First-principles data

compound, space group, theory, result
C11H12CoN2O4, P-1, r2SCAN+rVV10, K/G 2.19; vl 3.94 km s⁻¹; transverse sound velocity 2.10 km s⁻¹; average elastic wave velocity vm 2.34 km s⁻¹; ΘD 336 K; minimum lattice thermal conductivity 1.1 W m-1 K-1
Ca1 In4 La1 Pd2, Amm2, r²SCAN, "unscreened plasma frequency 3.60 eV; Fermi-surface rms average of vF 5.12 ×10⁵ m/s; product of electrical resistivity ρ and carrier mean free path λ 20.8 ×10⁻¹⁶ Ω m²; minimum plasma energy ħω_p 3.45 eV; ωp,max 3.70 eV; resistivity–mean free path product along the best axis 20.0 ×10⁻¹⁶ Ω m²"
Be1 Ga2 O4, R-3, "r2SCAN, quasi-harmonic to first order", αV/3 at 300 K (r2SCAN) 1.5 ppm/°C; r2SCAN average linear TEC in the range 300–1000 K 3.4 ppm/°C; average Grüneisen parameter at 300 K (r2SCAN) 0.28; thermal pressure coefficient αK_T at 300 K calculated with r²SCAN 0.69 MPa/K
CuHPO3·2H2O, P212121, r2SCAN shifted to the HSE06 gap, refractive index along the a axis at 589 nm 1.63; refractive index for 589 nm light polarised parallel to the b-axis 1.63; index of refraction for c-polarized light (589 nm) 1.59
La3 Pu1 S4, C2/m, r²SCAN, total magnetic moment per atom 0.0 μ_B/atom
Cu3FeS4, P-43m, r²SCAN, theoretical energy gap 0.0 eV
Ca1 Ga3 O7 Y1, Cmm2, r²SCAN, average electronic contribution to the dielectric constant 3.41
Cl6 Hg1 Rb1 U1, P-31c, r2SCAN+rVV10 shifted to the HSE06 gap, "theoretical absorption onset relative to the band gap 0.03 eV; direct absorption edge (α = 10 μm⁻¹) 1.60 eV; coefficient of direct absorption for 589 nm light 5.0 per μm; ideal solar cell efficiency η (thickness L = 0.5 μm, direct absorption) 26.1 %"